According to HSE06 hybrid DFT, O 1s core electrons in CaFe2O4-type BaGd2O4 has a core-electron binding energy (CEBE) measured from the VB top of 525.89 eV. According to r2SCAN meta-GGA, the Li 1s core level of Li8TaNb7O24 [R3] (reference: lithium, in space group 229) has a core-electron binding energy (CEBE) measured from the VB top of 52.39 eV, a core-electron binding energy shift (ΔCEBE) of -2.31 eV, an initial-state contribution to the core-level shift of -4.56 eV and a final-state screening contribution to the chemical shift of 2.24 eV. At the HSE06 hybrid DFT level, Hf 4f7/2 core electrons in ordered BaHf0.25Ti0.75O3 [I4mm] shows a core-electron binding energy (CEBE) measured from the VB top of 13.46 eV. At the HSE06 hybrid DFT level, Cs 3d5/2 core electrons in CsCeZnS3 [Cmcm] shows a core-electron binding energy (CEBE) measured from the VB top of 719.55 eV. At the r2SCAN meta-GGA level, the Ga 2p core level of Ca2Ga2O5 [Ima2] (reference: gallium, in space group 64) shows a core-electron binding energy (CEBE) measured from the VB top of 1115.77 eV, a core-electron binding energy shift (ΔCEBE) of -0.63 eV, an initial-state contribution to the core-level shift of -2.77 eV and a final-state screening contribution to the chemical shift of 2.14 eV. At the HSE06 hybrid DFT level, Ga 2p3/2 core electrons in alpha-Ga4GeO8 shows a core-electron binding energy (CEBE) measured from the VB top of 1111.97 eV. According to HSE06 hybrid DFT, Ge 3d5/2 core electrons in rhombohedral germanium telluride has a core-electron binding energy (CEBE) measured from the VB top of 29.33 eV. At the HSE06 hybrid DFT level, Ga 2p3/2 core electrons in beta-gallium selenide [P63/mmc] shows a core-electron binding energy (CEBE) measured from the VB top of 1114.23 eV. At the HSE06 hybrid DFT level, the O 1s core level of scheelite SrWO4 [I41/a] shows a core-electron binding energy (CEBE) measured from the VB top of 526.62 eV. According to r2SCAN meta-GGA, O 1s core electrons in TaSbO4 [Pnna] (reference: IrO2, in space group 136) has a core-electron binding energy (CEBE) measured from the VB top of 528.54 eV, a core-electron binding energy shift (ΔCEBE) of -1.46 eV, an initial-state contribution to the core-level shift of -2.75 eV and a final-state screening contribution to the chemical shift of 1.30 eV. At the r2SCAN meta-GGA level, the N 1s core level of alpha-Si3N4 [P31c] (reference: TiN, in space group 225) shows a core-electron binding energy (CEBE) measured from the VB top of 396.24 eV, a core-electron binding energy shift (ΔCEBE) of -0.93 eV, an initial-state contribution to the core-level shift of -2.83 eV and a final-state screening contribution to the chemical shift of 1.90 eV. According to r2SCAN meta-GGA, O 1s core electrons in rhombohedral lanthanum gallate [R-3c] (reference: IrO2, in space group 136) has a core-electron binding energy (CEBE) measured from the VB top of 527.82 eV, a core-electron binding energy shift (ΔCEBE) of -2.18 eV, an initial-state contribution to the core-level shift of -3.65 eV and a final-state screening contribution to the chemical shift of 1.47 eV.